Simulation summary

formula; symmetry; functional; unit cell volume (hexagonal axes) [Å³]; number of formula units Z
potassium thallium indium oxide K2TlInO4; R-3m; r²SCAN; 361.9; 3